1. MgB4O7 (space group Cmcm), (100) slab, O termination above B: DFT-r2SCAN offset of occupied surface levels above the VB edge 1.27 eV, lowest empty surface level below the bottom of the conduction band 0.49 eV, half the trace of the surface stress tensor (tensile positive) 2.3 N/m
2. Rb2AgTaTe4 (space group Fddd): r²SCAN+rVV10 formation enthalpy -0.75 eV/atom
3. CaLa2N2 (space group Immm): DFT-r2SCAN magnetic moment 0.13 μB per atom
4. Sr3IrSn3 (space group C2/m): DFT-r2SCAN shortest Ir–Sn distance 2.68 Å, first-neighbor distance r(Sn–Sn) 2.95 Å, shortest Sr–Sn distance 3.31 Å, shortest Sr–Ir distance 3.33 Å
5. LaCoSiN (space group P4/nmm): DFT-r2SCAN optical dielectric constant (real part, 633 nm) 6.6, imaginary dielectric function ε2(633 nm) 8.6
6. LiTaTe2 (space group P63/mmc): optB88-vdW formation enthalpy -0.56 eV/atom
7. langasite-type Sr3Fe3NbSi2O14: r²SCAN+U combined compliance S11 + S12 (0 K) 6.72 1/TPa, elastic compliance S13 at 0 K -2.47 1/TPa, elastic compliance S33 at 0 K 7.10 1/TPa
8. Fm-3m BaS(100) on P63cm YInO3(10-10): r²SCAN+rVV10 with HSE06 band edges valence band offset Ev(film) − Ev(substrate) 1.10 eV, conduction band offset Ec(film) − Ec(substrate) 0.60 eV
9. CsTbSe4 (space group P4/nbm): r²SCAN+rVV10 first-neighbor distance r(Se–Se) 2.40 Å, shortest Tb–Se distance 2.98 Å, shortest Cs–Se distance 3.68 Å
10. tetragonal K2TeBr6: r²SCAN+rVV10 electron mass m* in the basal (ab) plane 0.70 m_0, effective mass of electrons along the crystallographic c axis 0.54 m_0
11. CrCoCuCd (space group P4/nmm): DFT-r2SCAN magnetic moment 0.96 μB per atom
12. Cu2NiMn3(PO4)6 (space group P1): r²SCAN+U E_hull 64 meV atom⁻¹, volumetric mass density 3.72 g/cm^3
13. PdAu4Zn (space group C2/m): DFT-r2SCAN imaginary part of the interband dielectric function at 0.5 eV 44, imaginary part of the interband dielectric function at 0.75 eV 19, imaginary part of the interband dielectric function at 1 eV 9.3, imaginary part of the interband dielectric function at 1.25 eV 10, imaginary part of the interband dielectric function at 1.5 eV 9.6, imaginary part of the interband dielectric function at 2 eV 10
14. Al2GeO4(OH)2 (space group C2/c): DFT-r2SCAN electron effective mass m* 0.46 m_0
15. Li4GaOsO6 (space group C2): DFT-r2SCAN E_hull 11 meV atom⁻¹, energy of cohesion 4.79 eV/atom, volumetric mass density 5.94 g/cm^3, ΔEf with SOC -1.934 eV/atom
16. AlTa7N8 (space group Fm-3m), (311) slab, half a layer of Ta termination above N: DFT-r2SCAN average surface formation energy 1.53 J m-2, mean surface stress (fxx + fyy)/2 (tension positive) 2.4 N/m